Calculated properties

With DFT (LDA), we obtain for PSiV [P4/nmm] a magnetic moment of 0.00 μB per formula unit. Calculations on AlH<sub>6</sub>NaOs [F-43m] with r2SCAN+rVV10 yield a net moment of 0.00 μB per formula unit. With r2SCAN+U+rVV10, we obtain for F<sub>8</sub>MnSb [Pbam] a magnetic moment of 0.00 μB per formula unit. With revPBE, we obtain for Cu3Au-type Pt<sub>3</sub>V a magnetic moment of 1.28 μB per formula unit. With DFT-HSE06, we obtain for Y4CuTe3 [Cmmm] a magnetic moment of 0.00 μB per formula unit. Calculations on CCo<sub>6</sub>In<sub>2</sub>N [Fm-3m] with PBEsol+SOC (remark: another spin order may be lower) yield a net moment per formula unit of 4.54 μB. Calculations on CoMn<sub>6</sub>Pt [P4/mmm] with DFT-r2SCAN yield a total magnetic moment of 7.05 μB/formula unit. With DFT-r2SCAN, we obtain for Al<sub>3</sub>CdZr<sub>3</sub> [P-6m2] a total magnetic moment of 1.32 μB/formula unit. Calculations on La2NiAlO6 [C2/m] with r2SCAN+U yield a magnetic moment per formula unit of 1.0 μB. With r2SCAN+rVV10, we obtain for Cu<sub>2</sub>Se<sub>4</sub>SnSr [Ama2] a net moment of 0.00 μB per formula unit. With DFT-r2SCAN, we obtain for Sr2ZnSn3 [P63/mmc] a net moment of 0.00 μB/formula unit. With DFT-r2SCAN, we obtain for CCo<sub>2</sub>GaRu [P4/mmm] a total spin moment of 0.00 μB/formula unit. With DFT-r2SCAN, we obtain for Au<sub>6</sub>GdSi<sub>2</sub> [P4/mmm] (remark: other calculations of this phase find no net moment) a total spin moment of 7.10 μB per formula unit. Calculations on F<sub>4</sub>IRb [I4/mcm] with r2SCAN+rVV10 yield a total magnetic moment of 0.00 μB/formula unit. Calculations on Cl<sub>8</sub>Nb<sub>3</sub> [R-3m] with r2SCAN+rVV10 yield a net magnetic moment of 0.00 μB/formula unit. With PBE+U, we obtain for AgFeO<sub>4</sub>Ti [Imma] a net magnetic moment of 0.00 μB/formula unit. With r2SCAN+rVV10, we obtain for CsHg2Br5 [P21/m] a net magnetic moment of 0.00 μB/formula unit. Calculations on HgMg [P6<sub>3</sub>/mmc] with DFT-r2SCAN yield a magnetic moment of 0.00 μB per formula unit. With DFT-HSE06, we obtain for Ir<sub>2</sub>MnRuV<sub>2</sub> [I4mm] (remark: another spin order may be lower) a magnetic moment per formula unit of 7.04 μB. With DFT-HSE06, we obtain for GeO<sub>4</sub>Tc [Pmn2<sub>1</sub>] a magnetic moment of 0.00 μB per formula unit. Calculations on MnNV [P4/nmm] with DFT-r2SCAN yield a total spin moment per formula unit of 0.00 μB. With DFT-r2SCAN, we obtain for HfN<sub>3</sub>Ta<sub>2</sub> [P3<sub>1</sub>12] a net magnetic moment per formula unit of 0.00 μB. Calculations on Ce<sub>2</sub>CrNa<sub>3</sub>S<sub>6</sub> [C2/m] with DFT-r2SCAN yield a total magnetic moment of 5.00 μB/formula unit. Calculations on Cu<sub>5</sub>Mn<sub>3</sub> [P2/m] with DFT-PBEsol yield a total spin moment of 0.00 μB per formula unit.